Simulation summary

We ran r²SCAN+U on MnGeO3 in Pnma and found that its ρ_calc is 6.01 g/cm3 and its ΔE vs. competing phases is 75 meV/atom. In experiments on MnGeO3 (orthopyroxene (enstatite type), Pbca), the density is 4.777 g/cm³ (X-ray lattice constants).

When Sr2CN2Cl2 in C2/m is calculated with DFT (r2SCAN), the ρ_calc is 3.20 g/cm3, the ΔE vs. competing phases is -38 meV/atom and the cohesive energy Ec is 5.16 eV per atom.